r2SCAN meta-GGA predicts that Ca3SiH2 (Pnma) has a magnetic moment of 0.00 μB/formula unit.

r2SCAN+U gives Ba3Cr4Sb(PO4)8 (P1) (remark: the magnetic order is undecided) a magnetic moment per formula unit of 9.00 μB.

r2SCAN meta-GGA predicts that ScPd2Bi (Fm-3m) has a total spin moment of 0.00 μB/formula unit.

r2SCAN+D4 predicts that mullite-type BiMn2O5 (remark: in its own antiferromagnetic order) has a magnetic moment of 0.00 μB/formula unit.

r2SCAN+rVV10 gives InGe2SbTe6 (R3) a total magnetic moment per formula unit of 0.00 μB.

DFT (PBE) predicts that AgFeP (P-62m) (remark: another spin order may be lower) has a net moment of 2.67 μB/formula unit.

PBE+D3 predicts that Cu2Sb-type Mn2Sb has a magnetic moment of 1.38 μB/formula unit.

r2SCAN meta-GGA predicts that Fe2PtCoNi4 (P4/mmm) (remark: another spin order may be lower) has a net magnetic moment of 11.31 μB/formula unit.

r2SCAN meta-GGA gives Ag8CuF6 (P-1) a magnetic moment of 0.93 μB/formula unit.

AM05 predicts that Heusler MnCo2Ge has a total spin moment of 5.00 μB per formula unit.

r2SCAN meta-GGA gives Ca3Mn2CoRu3As6 (F222) (remark: doubtful; another spin order may be lower) a net moment per formula unit of 4.05 μB.

r2SCAN meta-GGA gives Nb2S (P4/nmm) a net moment per formula unit of 0.00 μB.